Simulation summary

PtS2/HfSe2 heterobilayer
functional: r2SCAN+rVV10
binding energy Eb: 14.4 meV Å⁻²
interlayer distance d: 3.38 angstrom
interface dipole energy: 0.0162 eV

PtSTe/InSe heterobilayer
functional: r2SCAN+rVV10
binding energy Eb: 13.03 meV Å⁻²
interlayer distance d: 3.697 angstrom
interface dipole energy: -0.059 eV